Ir(111) deposited on KBr(110)
functional: r2SCAN+rVV10
remark: this method failed a lab check: a work of adhesion's change between two substrates
work of interfacial separation per unit area: 0.58 J/m²
work of adhesion (capped at twice the metal surface energy): 0.58 J/m²
angle of contact: 143 °

LaRu2 on InP(110)
functional: r2SCAN with HSE06 band edges
remark: this method failed its lab check
n-type SBH: 0.27 eV
p-type SBH: 1.06 eV

tetragonal sodium barium cerium fluoride (NaBa2CeF8) (space group No. 119)
functional: r2SCAN+U
electric field gradient Vzz at Na: -0.18 ×10²¹ V/m²
asymmetry parameter η of the Na EFG tensor: 0.10
absolute value of the nuclear quadrupole coupling constant of sodium: 0.452 MHz
highest Na NQR frequency: 0.226 MHz
electric field gradient Vzz at F: 1.56 ×10²¹ V/m²
asymmetry parameter η of the F EFG tensor: 0.18

NiSe4 (space group P21/c)
functional: r2SCAN+rVV10
theoretical density: 6.11 g/cc
signed distance to the hull of all other phases (positive above): 112 meV atom⁻¹
E_coh: 3.24 eV per atom
density of states at the Fermi level: 0.48 per eV per atom

tetragonal nickel rhodium arsenide (NiRhAs) (space group No. 129), (111) face, outermost layer As, subsurface Rh
functional: r2SCAN meta-GGA
direction-averaged surface stress (tensile positive): 2.7 N/m

orthorhombic intermetallic Ti6Co5 (space group No. 65)
functional: r2SCAN meta-GGA
elastic constant C44: 53.9 GPa
elastic constant C55: 61.4 GPa
elastic constant C66: 90.2 GPa

m-zirconium oxide, at 5 GPa
functional: r2SCAN meta-GGA
frequency of the lowest Γ-point optical mode (negative values denote imaginary frequencies): 150.1 cm^-1
directionally averaged lattice thermal conductivity κL at 300 K: 13.57 W/m·K
lattice thermal conductivity (κxx + κyy + κzz)/3 at 300 K with one isotope per element: 13.74 W/m·K
experimental value: ZrO2 (monoclinic, P21/c) at ambient pressure: thermal conductivity = 7.1 W/(m K) (ceramic, 298 K)

tetragonal intermetallic VRu2Zn (space group No. 123), -1% uniaxial strain along [110]
functional: HSE03
frequency of the lowest Γ-point optical mode (negative values denote imaginary frequencies): 92.64 cm^-1

monoclinic barium manganese gallium fluoride (BaMnGaF7) (space group No. 15)
functional: r2SCAN+U
max. atomic moment: 4.24 Bohr magnetons
magnetization: 0.00 T
lowest energy among non-FM spin configurations, referenced to FM: -6 meV per magnetic atom

tetragonal intermetallic Ag2Au3 (space group No. 139)
functional: r2SCAN meta-GGA
density of states at the Fermi energy including spin-orbit interaction: 0.26 per eV per atom

cubic intermetallic W6IrNi (space group No. 200)
functional: DFT (PBEsol)
ΔEf: 0.06 eV per atom

chalcopyrite Ga2AsP (space group I-42d)
functional: r2SCAN shifted to the HSE06 gap
ordinary-ray index of refraction at a wavelength of 589 nm: 3.56
refractive index at 589 nm for light polarized along c: 3.55

interface between ScCu2Ga and AlSb(110)
functional: r2SCAN with HSE06 band edges
remark: this method failed its lab check
n-type SBH: 0.46 eV
p-type SBH: 1.11 eV

monoclinic Li6NICl2 (space group No. 12)
functional: r2SCAN meta-GGA
volume: 18.5 Å3/atom

monoclinic PdSe2O5 (space group No. 15), at 300 K
functional: r2SCAN+rVV10
frequency at which the normalised accumulated lattice thermal conductivity for 100 nm crystallites reaches 50%: 51 cm^-1
frequency at which the normalised accumulated lattice thermal conductivity for 100 nm crystallites reaches 90%: 221 cm^-1

monoclinic intermetallic V5Al2 (space group No. 12)
functional: r2SCAN meta-GGA
G: 76.3 GPa
Young's modulus of elasticity: 192 GPa
Poisson's ratio: 0.26
theoretical density: 5.18 g/cc
K: 132 GPa
universal anisotropy index A^U: 0.84

hexagonal aluminum oxide (Al5O8) (space group No. 186), (0001) face, outermost layer Al, subsurface 4 O
functional: r2SCAN meta-GGA
E_vac − EF: 6.24 eV

tetragonal copper mercury tin telluride (Cu2HgSnTe4) (space group No. 121), temperature: 300, bands: hse06
functional: Boltzmann transport with scattering in proportion to the density of states (r2SCAN's bands fitted to HSE06's, with spin-orbit coupling)
Seebeck coefficient α (no doping, 300 K, 1/τ ∝ DOS): -231 uV/K

tetragonal strontium ruthenium gallium carbide (SrRu2Ga2C) (space group No. 123)
functional: r2SCAN meta-GGA
elastic constant C11: 331 GPa
elastic constant C12: 116 GPa
elastic constant C13: 57.9 GPa
elastic constant C33: 184 GPa
elastic constant C44: 81.1 GPa
elastic constant C66: 128 GPa

Ca2Ir2AlSn3 (space group Cm)
functional: r2SCAN meta-GGA
volume: 21.6 Å3/atom

intermetallic BaSrAu4, (100)-oriented film, about 7 Å thick ({11-20} on the underlying hexagonal axes)
functional: DFT (PBEsol)
E_vac − EF: 3.34 eV

monoclinic Mn6OF11 (space group No. 8)
functional: r2SCAN+U and HSE06
ε(0): 8.1

tetragonal calcium palladium silicide (Ca5Pd2Si) (space group No. 140)
functional: r2SCAN meta-GGA
average net Bader charge per Ca atom: 1.27 e
average net Bader charge per Pd atom: -1.85 e
average net Bader charge per Si atom: -2.60 e

cubic intermetallic SrMg (space group No. 221), (100) face, outermost layer Mg, subsurface Sr
functional: r2SCAN meta-GGA
E_vac − EF: 3.37 eV

rhombohedral intermetallic Sc3HfAu4 (space group No. 166)
functional: r2SCAN meta-GGA
remark: metallic, and in good metals electrons carry most of the heat
bulk modulus divided by modulus of rigidity: 3.13
longitudinal sound velocity: 3.79 km s⁻¹
transverse sound velocity: 1.79 km s⁻¹
mean sound speed: 2.02 km s⁻¹
T_Debye: 223 K
minimum lattice thermal conductivity κ_min: 0.57 W/m·K

rhombohedral ZnGaAsS (space group No. 160), Cu(Zn)
functional: r2SCAN, against HSE06's band edges
defect acceptor level above the valence band edge: 0.35 eV
energy separation between the deepest defect level and the nearest band edge: 0.35 eV

monoclinic La3Ni3Au3Sn5Sb (space group No. 3), far pair
functional: SCAN+rVV10
density of electronic states g(E) within roughly 0.4 eV on either side of the Fermi level: 0.392 states/eV per atom

orthorhombic copper tin oxide (Cu2SnO3) (space group No. 44)
functional: HSE06 hybrid DFT
computed band-gap energy: 0.00 eV

Lu2ZnSb (space group Amm2)
functional: HSE06 hybrid DFT
remark: doubtful: it includes the strain energy of another functional's geometry
ΔEf: -0.73 eV per atom

Hf2ZrRh (space group P4/mmm), +1.6% uniaxial strain along [110]
functional: DFT (PBEsol)
computed band-gap energy: 0.00 eV

monoclinic Se2S (space group No. 5)
functional: RPA@r2SCAN
ΔEf: 0.00 eV per atom

tetragonal aluminum gallium phosphide (Al4GaP5) (space group No. 82), on the lattice of Al4GaAs5
functional: HSE06 hybrid DFT
computed smallest valence-to-conduction band gap at the same k-point: 2.891 eV